Computed values

* Ba2W2N5 (P2_1/c): r2SCAN meta-GGA ρ 7.08 g/cm^3, energy above the convex hull of competing phases 14 meV per atom, E_coh 5.79 eV atom⁻¹, density of states at the Fermi level 0.33 per eV per atom
* Zr4CoGa (P4/mcc): r2SCAN meta-GGA ρ 7.02 g/cm^3, energy above the convex hull of competing phases 51 meV per atom, E_coh 5.37 eV atom⁻¹, density of states at the Fermi level 1.02 per eV per atom